Computed values

crystal; space group; case; method; remark; result
AgCu2PS4; Pmn21; Mg replacing Cu; r2SCAN with HSE06 band edges; further charges may be stable; "E_ZPL (hole capture, initial charge -1) 1.95 eV; reorganisation energy λ for hole capture by a centre of charge -1 0.54 eV; average phonon energy for hole capture in charge state -1 28 meV; lower limit on the Huang–Rhys factor for hole capture by a center of charge -1 18.9; classical barrier for nonradiative hole capture in charge state -1 0.93 eV; PL band maximum ħω_max for radiative capture of a VBM hole in charge state -1 1.41 eV"
β-gallium sesquioxide; -; Mo replacing Ga, site 4i at 0.09 0 0.29; DD-RSH-CAM; -; "zero-phonon line for electron capture in charge state +3 3.20 eV; structural relaxation energy after a defect of charge +3 captures an electron 1.22 eV; avg. phonon energy (e⁻ capture at q = +3) 94 meV; lower bound on the Huang–Rhys factor S for electron capture in charge state +3 12.9; classical activation energy for non-radiative electron capture by a centre of charge +3 0.80 eV; peak emission energy E_em for electron capture at charge +3 (if radiative) 1.97 eV"
BaTe2O6; Cmcm; N replacing O, site 4c at 0 0.95 0.25; r2SCAN with HSE06 band edges; -; "zero-phonon line for electron capture in charge state 0 2.27 eV; structural relaxation energy after a defect of charge 0 captures an electron 1.02 eV; avg. phonon energy (e⁻ capture at q = 0) 59 meV; lower bound on the Huang–Rhys factor S for electron capture in charge state 0 17.3; classical activation energy for non-radiative electron capture by a centre of charge 0 0.39 eV; peak emission energy E_em for electron capture at charge 0 (if radiative) 1.25 eV"
Sr2Al6O11; Pnnm; Sr-site vacancy, site 4g at 0.04 0.15 0; r2SCAN with HSE06 band edges; further charges may be stable; "zero-phonon line for electron capture in charge state -1 4.20 eV; structural relaxation energy after a defect of charge -1 captures an electron 1.44 eV; avg. phonon energy (e⁻ capture at q = -1) 73 meV; lower bound on the Huang–Rhys factor S for electron capture in charge state -1 19.8; classical activation energy for non-radiative electron capture by a centre of charge -1 1.32 eV; peak emission energy E_em for electron capture at charge -1 (if radiative) 2.76 eV"
PX-phase lead(II) titanate; -; antisite Ti on the Pb sublattice; r2SCAN with HSE06 band edges; further charges may be stable; "E_ZPL (hole capture, initial charge +1) 2.87 eV; reorganisation energy λ for hole capture by a centre of charge +1 0.94 eV; average phonon energy for hole capture in charge state +1 76 meV; lower limit on the Huang–Rhys factor for hole capture by a center of charge +1 12.3; classical barrier for nonradiative hole capture in charge state +1 1.00 eV; PL band maximum ħω_max for radiative capture of a VBM hole in charge state +1 1.94 eV"
epsilon-silver vanadium oxide; C2/m; O interstitial; r2SCAN with HSE06 band edges; further charges may be stable; "E_ZPL (hole capture, initial charge 0) 1.02 eV; reorganisation energy λ for hole capture by a centre of charge 0 0.56 eV; classical barrier for nonradiative hole capture in charge state 0 0.10 eV; PL band maximum ħω_max for radiative capture of a VBM hole in charge state 0 0.47 eV"
Cu2CdSnTeSe3; Cm; Sb replacing Sn; r2SCAN+rVV10 with HSE06 band edges; -; "E_ZPL (hole capture, initial charge 0) 0.43 eV; reorganisation energy λ for hole capture by a centre of charge 0 0.15 eV; average phonon energy for hole capture in charge state 0 16 meV; lower limit on the Huang–Rhys factor for hole capture by a center of charge 0 9.0; classical barrier for nonradiative hole capture in charge state 0 0.14 eV; PL band maximum ħω_max for radiative capture of a VBM hole in charge state 0 0.29 eV"
Cu2MgSiSe2S2; Fmm2; P on Si's site; r2SCAN with HSE06 band edges; -; "E_ZPL (hole capture, initial charge 0) 1.37 eV; reorganisation energy λ for hole capture by a centre of charge 0 0.36 eV; average phonon energy for hole capture in charge state 0 28 meV; lower limit on the Huang–Rhys factor for hole capture by a center of charge 0 12.8; classical barrier for nonradiative hole capture in charge state 0 0.72 eV; PL band maximum ħω_max for radiative capture of a VBM hole in charge state 0 1.01 eV"
La3YO6; R-3; La-site vacancy; r2SCAN with HSE06 band edges; -; "zero-phonon line for electron capture in charge state -2 3.65 eV; structural relaxation energy after a defect of charge -2 captures an electron 1.19 eV; avg. phonon energy (e⁻ capture at q = -2) 44 meV; lower bound on the Huang–Rhys factor S for electron capture in charge state -2 27.2; classical activation energy for non-radiative electron capture by a centre of charge -2 1.28 eV; peak emission energy E_em for electron capture at charge -2 (if radiative) 2.46 eV"
AlV3O9; C2/c; Si replacing Al; r2SCAN with HSE06 band edges; further charges may be stable; "E_ZPL (hole capture, initial charge 0) 3.04 eV; reorganisation energy λ for hole capture by a centre of charge 0 0.50 eV; average phonon energy for hole capture in charge state 0 101 meV; lower limit on the Huang–Rhys factor for hole capture by a center of charge 0 5.0; classical barrier for nonradiative hole capture in charge state 0 3.21 eV; PL band maximum ħω_max for radiative capture of a VBM hole in charge state 0 2.54 eV"
RbPaS3; Pm-3m; Pa-site vacancy; r2SCAN+rVV10 with HSE06 band edges; -; "E_ZPL (hole capture, initial charge -2) 1.21 eV; classical barrier for nonradiative hole capture in charge state -2 0.00 eV"
Bi2CuSbO6; P21/c; Bi-site vacancy; r2SCAN with HSE06 band edges; further charges may be stable; "zero-phonon line for electron capture in charge state -2 1.14 eV; structural relaxation energy after a defect of charge -2 captures an electron 0.25 eV; avg. phonon energy (e⁻ capture at q = -2) 69 meV; classical activation energy for non-radiative electron capture by a centre of charge -2 0.78 eV; peak emission energy E_em for electron capture at charge -2 (if radiative) 0.89 eV; emission bandwidth at room temperature for electron capture by a center of charge -2 0.33 eV"
Tl2SiS3; P-1; Si interstitial; r2SCAN+rVV10 with HSE06 band edges; further charges may be stable; "zero-phonon line for electron capture in charge state +2 1.50 eV; structural relaxation energy after a defect of charge +2 captures an electron 0.33 eV; avg. phonon energy (e⁻ capture at q = +2) 26 meV; lower bound on the Huang–Rhys factor S for electron capture in charge state +2 12.9; classical activation energy for non-radiative electron capture by a centre of charge +2 1.03 eV; peak emission energy E_em for electron capture at charge +2 (if radiative) 1.17 eV"
Sr2TaN3; Cmc21; Li replacing Sr; r2SCAN with HSE06 band edges; further charges may be stable; "zero-phonon line for electron capture in charge state 0 2.55 eV; structural relaxation energy after a defect of charge 0 captures an electron 0.40 eV; avg. phonon energy (e⁻ capture at q = 0) 62 meV; classical activation energy for non-radiative electron capture by a centre of charge 0 2.88 eV; peak emission energy E_em for electron capture at charge 0 (if radiative) 2.15 eV; emission bandwidth at room temperature for electron capture by a center of charge 0 0.41 eV"
larnite (calcium orthosilicate); -; N replacing O, site 4e at 0.33 0.75 0.31; r2SCAN with HSE06 band edges; -; "zero-phonon line for electron capture in charge state 0 4.12 eV; structural relaxation energy after a defect of charge 0 captures an electron 1.37 eV; avg. phonon energy (e⁻ capture at q = 0) 68 meV; lower bound on the Huang–Rhys factor S for electron capture in charge state 0 20.1; peak emission energy E_em for electron capture at charge 0 (if radiative) 2.76 eV"
CdS (cadmium monosulfide); P63mc; antisite S on the Cd sublattice, site 2b at 1/3 2/3 0.17; r2SCAN+rVV10 with HSE06 band edges; -; "zero-phonon line for electron capture in charge state +1 1.39 eV; structural relaxation energy after a defect of charge +1 captures an electron 0.56 eV; avg. phonon energy (e⁻ capture at q = +1) 22 meV; lower bound on the Huang–Rhys factor S for electron capture in charge state +1 25.8; classical activation energy for non-radiative electron capture by a centre of charge +1 0.31 eV; peak emission energy E_em for electron capture at charge +1 (if radiative) 0.84 eV"
scheelite-type lanthanum orthoarsenate; -; Mg replacing La; r2SCAN with HSE06 band edges; -; "zero-phonon line for electron capture in charge state 0 4.86 eV; structural relaxation energy after a defect of charge 0 captures an electron 1.28 eV; avg. phonon energy (e⁻ capture at q = 0) 59 meV; lower bound on the Huang–Rhys factor S for electron capture in charge state 0 21.6; classical activation energy for non-radiative electron capture by a centre of charge 0 2.50 eV; peak emission energy E_em for electron capture at charge 0 (if radiative) 3.58 eV"
CaAcAgTe3; P21/m; Zr replacing Ac; r2SCAN+rVV10 with HSE06 band edges; -; "E_ZPL (hole capture, initial charge 0) 1.09 eV; reorganisation energy λ for hole capture by a centre of charge 0 0.26 eV; average phonon energy for hole capture in charge state 0 14 meV; lower limit on the Huang–Rhys factor for hole capture by a center of charge 0 18.0; classical barrier for nonradiative hole capture in charge state 0 0.67 eV; PL band maximum ħω_max for radiative capture of a VBM hole in charge state 0 0.83 eV"
4H-carborundum; -; Mn replacing C, site 2a at 0 0 0.19; r2SCAN with HSE06 band edges; -; "zero-phonon line for electron capture in charge state +2 1.80 eV; structural relaxation energy after a defect of charge +2 captures an electron 0.63 eV; peak emission energy E_em for electron capture at charge +2 (if radiative) 1.17 eV; emission bandwidth at room temperature for electron capture by a center of charge +2 0.49 eV"
Ba2PtZrO6; Fm-3m; Nb replacing Zr; r2SCAN with HSE06 band edges; further charges may be stable; "E_ZPL (hole capture, initial charge 0) 2.40 eV; reorganisation energy λ for hole capture by a centre of charge 0 0.96 eV; average phonon energy for hole capture in charge state 0 80 meV; lower limit on the Huang–Rhys factor for hole capture by a center of charge 0 12.1; classical barrier for nonradiative hole capture in charge state 0 0.54 eV; PL band maximum ħω_max for radiative capture of a VBM hole in charge state 0 1.44 eV"
SbS2; C2/m; S vacancy, site 4i at 0.49 0 0.68; r2SCAN+rVV10 with HSE06 band edges; further charges may be stable; "zero-phonon line for electron capture in charge state +1 1.14 eV; structural relaxation energy after a defect of charge +1 captures an electron 0.16 eV; avg. phonon energy (e⁻ capture at q = +1) 26 meV; lower bound on the Huang–Rhys factor S for electron capture in charge state +1 6.1; classical activation energy for non-radiative electron capture by a centre of charge +1 1.48 eV; peak emission energy E_em for electron capture at charge +1 (if radiative) 0.98 eV"
Ag2BeSnS4; I-4; antisite Sn on the Ag sublattice, site 2c at 0 0.5 0.25; r2SCAN with HSE06 band edges; -; "E_ZPL (hole capture, initial charge -1) 1.61 eV; reorganisation energy λ for hole capture by a centre of charge -1 0.62 eV; average phonon energy for hole capture in charge state -1 17 meV; classical barrier for nonradiative hole capture in charge state -1 0.40 eV; PL band maximum ħω_max for radiative capture of a VBM hole in charge state -1 1.00 eV; emission bandwidth at room temperature for hole capture by a center of charge -1 0.43 eV"
Sc11Nb3O24; P1; antisite Nb on the Sc sublattice, site 1a at 0.18 0.36 0.88; r2SCAN with HSE06 band edges; further charges may be stable; "E_ZPL (hole capture, initial charge +1) 3.70 eV; reorganisation energy λ for hole capture by a centre of charge +1 0.75 eV; average phonon energy for hole capture in charge state +1 74 meV; lower limit on the Huang–Rhys factor for hole capture by a center of charge +1 10.1; PL band maximum ħω_max for radiative capture of a VBM hole in charge state +1 2.95 eV"
ordered Mg0.25Hg0.5Cd0.25Te; I-42m; Te-site vacancy; r2SCAN+rVV10 with HSE06 band edges; -; "zero-phonon line for electron capture in charge state -1 0.56 eV; structural relaxation energy after a defect of charge -1 captures an electron 0.99 eV; avg. phonon energy (e⁻ capture at q = -1) 6 meV; lower bound on the Huang–Rhys factor S for electron capture in charge state -1 167.7; classical activation energy for non-radiative electron capture by a centre of charge -1 0.05 eV"